Computed values

At the SevenNet-0 (machine-learned potential) level, Hf3Zr2O10 (R-3m, #166) shows a unit cell volume (hexagonal axes, 45 atoms) of 498.7 Å³.

According to HSE06, KY2CuSe4 (Cmcm) has a unit cell volume of 825.9 Å³, a number of formula units Z of 4 and a volume per atom of 25.81 Å³.

According to PBEsol, YHfSb (P4/nmm, #129) has a unit cell volume of 145.3 Å³ and a number of formula units Z of 2.

According to rev-vdW-DF2, Ge2SeTe (P21/m, #11) has a unit cell volume of 204.9 Å³ and a number of atoms in the cell of 8.

According to r2SCAN, Zr6TcSn2 (P-62m) has a unit cell volume (9 atoms) of 197.3 Å³ and a volume per atom of 21.92 Å³.

At the r²SCAN+rVV10 level, Sc2Al2GaN5 (R-3m, #166) shows a unit cell volume (hexagonal axes, 30 atoms) of 290.5 Å³.

At the r2SCAN level, ScV6Ge4As2 (P6/mmm) shows a unit cell volume of 194.1 Å³ and a number of formula units Z of 1.

At the r2SCAN level, Ti2InN (P63/mmc) shows a unit cell volume of 114.5 Å³, a number of atoms in the cell of 8 and a volume per atom of 14.31 Å³.

At the PBEsol level, TiMoP2 (Imm2, #44) shows a unit cell volume (Z = 2) of 114.9 Å³.

According to PBEsol, LiOsF6 (P312) has a unit cell volume (8 atoms) of 98.63 Å³.

At the r²SCAN+rVV10 level, Ca2LaCuSe4 (Cmcm, #63) shows a unit cell volume of 785.0 Å³ and a number of atoms in the cell of 32.

According to PET-OMat-S (machine-learned potential), CrSi2 (Fddd) has a unit cell volume (24 atoms) of 285.3 Å³.

At the PBE level, In3Sc2AlN6 (P31m, #157) shows a unit cell volume of 176.0 Å³, a number of atoms in the cell of 12 and a volume per atom of 14.67 Å³.

At the r2SCAN level, CrFeAl2 (Fm-3m, #225) shows a unit cell volume of 205.6 Å³ and a number of atoms in the cell of 16.

At the BLYP level, WRu5Al4 (P4/mmm, #123) shows a unit cell volume (Z = 1) of 145.7 Å³.

According to PET-OMat-S (machine-learned potential), PdPt3GeSi3 (Pm) has a unit cell volume of 125.2 Å³ and a number of formula units Z of 1.

According to r2SCAN, Zr2InGa (Cmmm, #65) has a unit cell volume of 163.1 Å³, a number of formula units Z of 2 and a volume per atom of 20.39 Å³.

According to rVV10, MnZnCl4 (C2/m) has a unit cell volume (12 atoms) of 266.4 Å³.

According to vdW-DF2, GeClBr (C2/m) has a unit cell volume (Z = 4) of 376.4 Å³.

At the r2SCAN level, Ba8AgGe2 (C2/m) shows a unit cell volume (Z = 2) of 968.7 Å³.

According to r2SCAN, BaLa2S4 (I-42d, #122) has a unit cell volume (28 atoms) of 719.9 Å³.

According to r²SCAN+SOC, In2GaSb3 (P3m1, #156) has a unit cell volume of 397.6 Å³, a number of atoms in the cell of 12 and a volume per atom of 33.13 Å³.

At the r2SCAN level, W2B (I4/mcm, #140) shows a unit cell volume (Z = 4) of 147.0 Å³ and a volume per atom of 12.25 Å³.

According to MACE-MPA-0+D3(BJ) (machine-learned potential), CdInSbS (R3m, #160) has a unit cell volume (hexagonal axes, 12 atoms) of 360.2 Å³.

At the PBE level, CdAs (P63mc) shows a unit cell volume of 109.4 Å³, a number of formula units Z of 2 and a volume per atom of 27.34 Å³.

At the r2SCAN level, Ba4H4At3I (I4mm, #107) shows a unit cell volume (24 atoms) of 734.4 Å³ and a volume per atom of 30.60 Å³.

At the PBEsol level, ZrSi3C4 (P3m1, #156) shows a unit cell volume (8 atoms) of 93.79 Å³.

According to r²SCAN+rVV10, Tl5Rh2Cl12 (C2/m, #12) has a unit cell volume of 963.3 Å³ and a number of formula units Z of 2.

According to r2SCAN, CsSbF6 (R-3, #148) has a unit cell volume (hexagonal axes) of 434.4 Å³ and a number of atoms in the cell of 24.

According to LDA, Cs2NbCl4I2 (I4/mmm, #139) has a unit cell volume (18 atoms) of 555.4 Å³.

According to vdW-DF-cx, CaC2-type LuC2 (I4/mmm) has a unit cell volume of 74.64 Å³ and a number of atoms in the cell of 6.

According to r²SCAN+D3(BJ), C28H26Ge2 (P-1, #2) has a unit cell volume of 584.0 Å³, a number of atoms in the cell of 56 and a volume per atom of 10.43 Å³.